First-principles data

r²SCAN+rVV10 with HSE06 band edges predicts that a F dopant on a Te site (FTe) in ordered ZnTe0.8S0.2 in Imm2 (site 4d at 0 0.3 0.29) has a (+/−) transition level above the valence band of 1.11 eV and a (+/−) transition level below the conduction band of 0.85 eV.
PBEsol predicts that CaFeO3 (calcium ferrate(IV)) in Pnma has a current-weighted MFP at room temperature of 5.0 nm and a current polarization (j_maj − j_min)/(j_maj + j_min) of -33 %.